Computed values

Formula  Space group  Functional  Result  experimental value
La5Y6Sc  C2/m, #12  DFT-r2SCAN  cohesive energy (E_coh) 3.98 eV/atom; N(EF) 1.00 per eV per atom; band value of the electronic specific heat coefficient 28.2 mJ/(mol K²); mass per unit volume 5.07 g/cm3  -
CePdAl  P-62m, #189  DFT-r2SCAN  cohesive energy (E_coh) 4.69 eV/atom; N(EF) 1.30 per eV per atom; band value of the electronic specific heat coefficient 9.18 mJ/(mol K²); mass per unit volume 7.18 g/cm3  Sommerfeld coefficient 134.1 mJ/(mol K²) (in 7 T along c, 4f part, extrapolated to 0 K, specific heat)
HfTiZnIn  P4mm, #99  DFT-r2SCAN  cohesive energy (E_coh) 3.96 eV/atom; N(EF) 0.49 per eV per atom; band value of the electronic specific heat coefficient 4.68 mJ/(mol K²); mass per unit volume 9.13 g/cm3; formation energy E_f calculated with spin–orbit coupling (SOC) -0.233 eV/atom  -
LiUTiSe4  Imma, #74  DFT-r2SCAN  cohesive energy (E_coh) 4.59 eV/atom; N(EF) 0.43 per eV per atom; band value of the electronic specific heat coefficient 7.00 mJ/(mol K²); mass per unit volume 5.73 g/cm3; formation energy E_f calculated with spin–orbit coupling (SOC) -1.470 eV/atom  -
Pu3Pd4  R-3, #148  DFT-r2SCAN  cohesive energy (E_coh) 4.38 eV/atom; N(EF) 0.80 per eV per atom; band value of the electronic specific heat coefficient 13.30 mJ/(mol K²); mass per unit volume 12.76 g/cm3; formation energy E_f calculated with spin–orbit coupling (SOC) -0.644 eV/atom  -
VMnAl  I4mm  DFT-r2SCAN  cohesive energy (E_coh) 4.16 eV/atom; N(EF) 0.31 per eV per atom; band value of the electronic specific heat coefficient 2.19 mJ/(mol K²); mass per unit volume 5.28 g/cm3  -
CaLa5  P4/mmm, #123  DFT-r2SCAN  cohesive energy (E_coh) 3.63 eV/atom; N(EF) 1.02 per eV per atom; band value of the electronic specific heat coefficient 14.46 mJ/(mol K²); mass per unit volume 5.16 g/cm3  -
Ce6Mg23Sn  Fm-3m, #225  DFT-r2SCAN  cohesive energy (E_coh) 2.34 eV/atom; N(EF) 0.72 per eV per atom; band value of the electronic specific heat coefficient 50.7 mJ/(mol K²); mass per unit volume 3.22 g/cm3  -
ZrNbMn4  R3m, #160  DFT-r2SCAN  cohesive energy (E_coh) 4.23 eV/atom; N(EF) 0.68 per eV per atom; band value of the electronic specific heat coefficient 9.60 mJ/(mol K²); mass per unit volume 7.10 g/cm3  -
InGa  P21/m  DFT-r2SCAN  cohesive energy (E_coh) 2.57 eV/atom; N(EF) 0.35 per eV per atom; band value of the electronic specific heat coefficient 1.66 mJ/(mol K²); mass per unit volume 6.82 g/cm3  -
Mg3In6Sn2  P1  DFT-r2SCAN  cohesive energy (E_coh) 2.38 eV/atom; N(EF) 0.42 per eV per atom; band value of the electronic specific heat coefficient 10.8 mJ/(mol K²); mass per unit volume 5.97 g/cm3; formation energy E_f calculated with spin–orbit coupling (SOC) -0.016 eV/atom  -
BiSb2  P-3m1, #164  r2SCAN+rVV10  cohesive energy (E_coh) 2.71 eV/atom; N(EF) 0.09 per eV per atom; band value of the electronic specific heat coefficient 0.63 mJ/(mol K²); mass per unit volume 7.74 g/cm3; formation energy E_f calculated with spin–orbit coupling (SOC) 0.021 eV/atom  BiSb2 (R-3m): density 7.864 g/cm³ (282.85 K, specific gravity of Bi-Sb alloy)
Ti3Mn2Pt  P4/mmm, #123  DFT-r2SCAN  cohesive energy (E_coh) 4.83 eV/atom; N(EF) 0.27 per eV per atom; band value of the electronic specific heat coefficient 3.78 mJ/(mol K²); mass per unit volume 8.97 g/cm3; formation energy E_f calculated with spin–orbit coupling (SOC) -0.460 eV/atom  -
RaSrCu3AmO7  Pmm2, #25  DFT-r2SCAN  cohesive energy (E_coh) 4.79 eV/atom; N(EF) 0.36 per eV per atom; band value of the electronic specific heat coefficient 11.2 mJ/(mol K²); mass per unit volume 8.20 g/cm3; formation energy E_f calculated with spin–orbit coupling (SOC) -1.954 eV/atom  -
K3Ce3PuS8  R-3m, #166  r2SCAN+rVV10  cohesive energy (E_coh) 5.01 eV/atom; N(EF) 1.00 per eV per atom; band value of the electronic specific heat coefficient 35.6 mJ/(mol K²); mass per unit volume 3.96 g/cm3; formation energy E_f calculated with spin–orbit coupling (SOC) -2.075 eV/atom  -
In6Sn2Bi  C2/c, #15  DFT-r2SCAN  cohesive energy (E_coh) 2.53 eV/atom; N(EF) 0.44 per eV per atom; band value of the electronic specific heat coefficient 9.45 mJ/(mol K²); mass per unit volume 7.45 g/cm3; formation energy E_f calculated with spin–orbit coupling (SOC) 0.047 eV/atom  -